Simulation summary

r2SCAN run on BiGaSeO6 in P-31c, calculated at 600 K finished: median free path (heat carriers) = 6.9 nm, median speed (heat carriers) = 2.4 km/s, median lifetime (heat carriers) = 3.5 ps
r2SCAN+U run on MnCr(PO4)2 in P21/m, at 300 K finished: median free path (heat carriers) = 61 nm, median speed (heat carriers) = 3.8 km/s, median lifetime (heat carriers) = 15 ps
r2SCAN run on SrZn2Ti2O7 in Imm2, at 600 K finished: median free path (heat carriers) = 11 nm, median speed (heat carriers) = 3.5 km/s, median lifetime (heat carriers) = 3.5 ps
r2SCAN+rVV10 run on grumiplucite (Bi2HgS4), calculated at 300 K finished: median free path (heat carriers) = 25 nm, median speed (heat carriers) = 1.4 km/s, median lifetime (heat carriers) = 18 ps
r2SCAN+U run on Na2MnCl4 in Pbam, calculated at 300 K finished: median free path (heat carriers) = 4.8 nm, median speed (heat carriers) = 2.1 km/s, median lifetime (heat carriers) = 2.2 ps
r2SCAN run on SrAgAs in P-62m, at 300 K finished: median free path (heat carriers) = 8.2 nm, median speed (heat carriers) = 1.9 km/s, median lifetime (heat carriers) = 4.1 ps
r2SCAN run on Nd2MoO4(SeO3)2 in P-1, at 600 K finished: median free path (heat carriers) = 11 nm, median speed (heat carriers) = 2.4 km/s, median lifetime (heat carriers) = 4.6 ps
r2SCAN+U run on tetragonal PbVO3, calculated at 600 K finished: median free path (heat carriers) = 34 nm, median speed (heat carriers) = 2.3 km/s, median lifetime (heat carriers) = 16 ps
r2SCAN run on CuGeAsS in R3m, at 600 K finished: median free path (heat carriers) = 80 nm, median speed (heat carriers) = 2.6 km/s, median lifetime (heat carriers) = 27 ps
r2SCAN+U run on SrFe2O4 in P21/m, at 600 K finished: median free path (heat carriers) = 18 nm, median speed (heat carriers) = 3.2 km/s, median lifetime (heat carriers) = 5.1 ps
r2SCAN+rVV10 run on Ba3Cu2Zn2As4 in P-3m1, at 300 K finished: median free path (heat carriers) = 36 nm, median speed (heat carriers) = 2.1 km/s, median lifetime (heat carriers) = 15 ps
r2SCAN+U run on Li2Ni3AsO8 in R-3, calculated at 600 K finished: median free path (heat carriers) = 29 nm, median speed (heat carriers) = 4.1 km/s, median lifetime (heat carriers) = 6.8 ps
r2SCAN+rVV10 run on In2GeSe in I-42d, calculated at 300 K finished: median free path (heat carriers) = 120 nm, median speed (heat carriers) = 2.0 km/s, median lifetime (heat carriers) = 60 ps
r2SCAN run on SrMg2N2 in P-3m1, calculated at 600 K finished: median free path (heat carriers) = 17 nm, median speed (heat carriers) = 3.9 km/s, median lifetime (heat carriers) = 4.6 ps
r2SCAN run on wadeite-type potassium tetrasilicate, calculated at 300 K finished: median free path (heat carriers) = 12 nm, median speed (heat carriers) = 3.6 km/s, median lifetime (heat carriers) = 4.1 ps
r2SCAN+U run on BiCo2BP2O10 in P2_1/m, calculated at 600 K finished: median free path (heat carriers) = 18 nm, median speed (heat carriers) = 2.9 km/s, median lifetime (heat carriers) = 5.5 ps
r2SCAN run on diantimony pentoxide (Sb2O5) in C2/c, calculated at 300 K finished: median free path (heat carriers) = 76 nm, median speed (heat carriers) = 3.3 km/s, median lifetime (heat carriers) = 20 ps
r2SCAN run on Sr2Fe2OSe2F2 in I4/mmm, calculated at 300 K finished: median free path (heat carriers) = 10 nm, median speed (heat carriers) = 2.3 km/s, median lifetime (heat carriers) = 4.8 ps
r2SCAN run on tetragonal inverse spinel zinc orthogermanate, calculated at 600 K finished: median free path (heat carriers) = 64 nm, median speed (heat carriers) = 3.6 km/s, median lifetime (heat carriers) = 13 ps
r2SCAN run on zirconium monotelluride (ZrTe) in P-6m2, calculated at 600 K finished: median free path (heat carriers) = 24 nm, median speed (heat carriers) = 2.5 km/s, median lifetime (heat carriers) = 8.8 ps
r2SCAN+rVV10 run on Ca2Al2Se5 in P-3m1, at 300 K finished: median free path (heat carriers) = 37 nm, median speed (heat carriers) = 2.1 km/s, median lifetime (heat carriers) = 17 ps
r2SCAN+U run on Ba3Fe2WO9 in P-3m1, calculated at 300 K finished: median free path (heat carriers) = 21 nm, median speed (heat carriers) = 2.8 km/s, median lifetime (heat carriers) = 7.1 ps
r2SCAN run on 10H-zinc(II) sulfide in P6_3mc, calculated at 300 K finished: median free path (heat carriers) = 320 nm, median speed (heat carriers) = 2.6 km/s, median lifetime (heat carriers) = 120 ps
r2SCAN run on Y6UO12 in R-3, calculated at 600 K finished: median free path (heat carriers) = 22 nm, median speed (heat carriers) = 3.2 km/s, median lifetime (heat carriers) = 6.3 ps